Computed values

With r2SCAN meta-GGA, we obtain for the potassium aluminum fluoride KAlF4 (space group P4/mmm, #123) a 11 component of the elastic stiffness tensor in Voigt notation of 186 GPa, a 12 component of the elastic stiffness tensor in Voigt notation of 22.0 GPa, a 13 component of the elastic stiffness tensor in Voigt notation of 24.1 GPa, a 33 component of the elastic stiffness tensor in Voigt notation of 108 GPa, a 44 component of the elastic stiffness tensor in Voigt notation of 3.5 GPa and a 66 component of the elastic stiffness tensor in Voigt notation of 35.5 GPa. Calculations on C6H4AgN3O3 (space group P2_1/c, #14) with r²SCAN with spin–orbit coupling yield a hole-band spin splitting of 0.00 meV, a valence-band spin-splitting constant of 0.00 eV Å, a conduction-band spin splitting of 0.00 meV and a SOC-induced spin-splitting parameter α (conduction band) of 0.00 eV Å. With r2SCAN meta-GGA, we obtain for the (10-1) face of molybdenum oxide MoO3 (space group Pc, #7) (top layer a half layer of O, then 2 O and Mo2O, from the bulk band edges) a conduction band minimum below the vacuum level of 6.5 eV. When MoO3 (Pnma) is measured, the surface electron affinity is 6.4 eV. With r²SCAN+D3(BJ)-ATM, we obtain for Ba4Ta2O9 (space group P63/m) a lowest optical phonon frequency at Γ (imaginary shown as negative) of 37.84 1/cm, an orientationally averaged electronic relative permittivity ε_r,∞ of 3.650, a directionally averaged long-wavelength refractive index of 1.910 and a n_e − n_o of -0.102. Calculations on an O-for-Se substitution (OSe) in GeInSe (space group R-3m, #166) (at the allowed chemical potentials that minimize its formation energy) with r²SCAN+rVV10 with HSE06 band edges yield a midgap formation energy of 0.79 eV. Calculations on the strontium silver selenide SrAg2Se2 (space group P-3m1, #164) with DFT (PBEsol) yield a theoretical electronic band gap of 0.4 eV. Calculations on the niobium arsenide Nb5As3 (space group Pnma, #62) with r2SCAN meta-GGA yield a reflectance at 450 nm of 51 %, a reflectance at 550 nm of 54 %, a reflectance at 633 nm of 55 % and a reflectance at 650 nm of 56 %. With r2SCAN meta-GGA, we obtain for the europium hydride EuH2 (space group Pnma, #62) a mean onsite force constant of the europium atoms of 103 N/m and a mean onsite force constant of the hydrogen atoms of 42 N/m. Calculations on a PdGe (101) contact to PbS (111) with r²SCAN+rVV10 with HSE06 band edges (remark: this method failed a lab check: a barrier's change between two metals on one substrate) yield a hole Schottky barrier of 0.119 eV. With r²SCAN+rVV10, we obtain for orthorhombic Ga2Se3 a 11 component of the elastic stiffness tensor in Voigt notation of 101 GPa, a 12 component of the elastic stiffness tensor in Voigt notation of 6.5 GPa, a 13 component of the elastic stiffness tensor in Voigt notation of 22.7 GPa, a 22 component of the elastic stiffness tensor in Voigt notation of 80.3 GPa, a 23 component of the elastic stiffness tensor in Voigt notation of 25.0 GPa and a 33 component of the elastic stiffness tensor in Voigt notation of 52.9 GPa. With r²SCAN+rVV10, we obtain for the francium rubidium thallium bromide Fr2RbTlBr6 (space group Fm-3m, #225) an electron DOS effective mass of 0.45 mₑ, an effective density of states at the conduction band edge at 300 K of 7.6e+18 cm^-3, an energy separation to the next conduction band of 2.89 eV, a hole mass of 2.9 mₑ, a hole DOS effective mass of 9.8 mₑ and an effective valence band density of states (300 K) of 7.6e+20 cm^-3. Calculations on B2BaFeO6 (space group P-1, #2) with r²SCAN+U yield a 24 component of the elastic stiffness tensor in Voigt notation of 8.6 GPa, a 25 component of the elastic stiffness tensor in Voigt notation of -11.8 GPa, a 26 component of the elastic stiffness tensor in Voigt notation of 9.0 GPa, a 34 component of the elastic stiffness tensor in Voigt notation of 0.8 GPa, a 35 component of the elastic stiffness tensor in Voigt notation of -5.5 GPa and a 36 component of the elastic stiffness tensor in Voigt notation of -0.9 GPa. Calculations on the vanadium ruthenium phosphide VRuP (space group P-62m, #189) with r2SCAN meta-GGA yield a net magnetization of 0.0 μ_B/atom. With r²SCAN+rVV10, we obtain for the potassium bismuth plutonium selenide K3Bi2PuSe6 (space group C2/m, #12) an EFG V_zz (Bi) of -3.58 ×10²¹ V/m², a η of the EFG at Bi of 0.04, a Bi quadrupolar coupling constant C_Q (absolute value) of 36.5 MHz and a maximum bismuth nuclear quadrupole resonance (NQR) frequency of 6.09 MHz. With r2SCAN meta-GGA, we obtain for Fe2NiSi (space group I4/mmm) a product of resistivity and electron mean free path along the least favourable axis of 10.8 ×10⁻¹⁶ Ω m² and a degree of transport spin polarisation of 52 %. With r²SCAN+rVV10, we obtain for InGa2Sb2As (space group Cmc21) a volumetric mass density of 5.62 g/cm³, a decomposition energy ΔE_d (compound minus competing phases) of 32 meV/atom and a cohesive energy of 3.14 eV/atom.